formula	symmetry	system	functional	surface relaxation Δz of the outer O atoms (relative to the slab center, outward positive) [Å]
TaBa2O4	I4/mmm	(103) surface, top layer half a plane of O, then O and Ba	r²SCAN	-0.30